{"compound": "ZrSe2Cl2", "space_group": "C2/m, No. 12", "method": "r2SCAN+rVV10", "net magnetic moment [μB/formula unit]": 0.00}
{"compound": "Hf2Ge3Si", "space_group": "Amm2, No. 38", "method": "r2SCAN meta-GGA", "net magnetic moment [μB/formula unit]": 0.00}
{"compound": "Gd5Si3", "space_group": "P63/mcm", "method": "rVV10", "net magnetic moment [μB/formula unit]": 37.25}
{"compound": "Fe5Co2Pt2Ni", "space_group": "P2/m", "method": "r2SCAN meta-GGA", "remark": "another spin order may be lower", "net magnetic moment [μB/formula unit]": 19.69}
{"compound": "AgPbCr2F9", "space_group": "C2/c, No. 15", "method": "r2SCAN meta-GGA", "net magnetic moment [μB/formula unit]": 0.00}
{"compound": "antiperovskite Co3ZnN", "method": "GGA-PBE", "net magnetic moment [μB/formula unit]": 2.90}
{"compound": "Fe7Co", "space_group": "Pmmm, No. 47", "method": "OFR2", "net magnetic moment [μB/formula unit]": 18.91}
{"compound": "AlSi6C6NH", "space_group": "P-3m1", "method": "r2SCAN+rVV10", "net magnetic moment [μB/formula unit]": 0.00}
{"compound": "Ta11W3Pt2Se2", "space_group": "P4mm, No. 99", "method": "r2SCAN+rVV10", "net magnetic moment [μB/formula unit]": 0.00}
{"compound": "triiron silicide", "space_group": "Fm-3m, No. 225", "method": "GGA-PBEsol", "net magnetic moment [μB/formula unit]": 4.72}
{"compound": "SrMgZrVO6", "space_group": "F-43m, No. 216", "method": "DFT-LDA", "remark": "another spin order may be lower", "net magnetic moment [μB/formula unit]": 0.91}
{"compound": "NbMoRuCo", "space_group": "F-43m, No. 216", "method": "r2SCAN meta-GGA", "remark": "another spin order may be lower", "net magnetic moment [μB/formula unit]": 2.94}
{"compound": "Ge2Se3", "space_group": "P2_1, No. 4", "method": "r2SCAN+rVV10", "net magnetic moment [μB/formula unit]": 0.00}
{"compound": "RbC2O2", "space_group": "P4/mmm, No. 123", "method": "r2SCAN+rVV10", "net magnetic moment [μB/formula unit]": 0.00}
{"compound": "GdTiO2S", "space_group": "P4/mmm, No. 123", "method": "GGA-PBE", "remark": "another spin order may be lower", "net magnetic moment [μB/formula unit]": 6.72}
{"compound": "manganic chloride", "space_group": "P-1, No. 2", "method": "r2SCAN+U+rVV10", "net magnetic moment [μB/formula unit]": 0.00}
{"compound": "GaCrMo2O8", "space_group": "Cmm2, No. 35", "method": "r2SCAN+U", "net magnetic moment [μB/formula unit]": 5.00}
{"compound": "CsCd4Al5Te12", "space_group": "P1, No. 1", "method": "HSE06+D3", "net magnetic moment [μB/formula unit]": 0.00}
{"compound": "CrSe2", "space_group": "Cmcm", "method": "optPBE-vdW", "net magnetic moment [μB/formula unit]": 0.00}
{"compound": "LuYCo2C2", "space_group": "Pmmm", "method": "r2SCAN meta-GGA", "net magnetic moment [μB/formula unit]": 0.00}
{"compound": "YZrSb", "space_group": "P4/nmm, No. 129", "method": "r2SCAN+rVV10", "remark": "the magnetic order is undecided", "net magnetic moment [μB/formula unit]": 0.5}
{"compound": "LuCoC", "space_group": "P4_2/mmc, No. 131", "method": "BEEF-vdW", "net magnetic moment [μB/formula unit]": 0.46}
{"compound": "LiCu3MnTe4", "space_group": "P-43m", "method": "r2SCAN meta-GGA", "net magnetic moment [μB/formula unit]": 3.1}
{"compound": "Ba4MnO5", "space_group": "Pmmn, No. 59", "method": "r2SCAN+U", "net magnetic moment [μB/formula unit]": 0.00}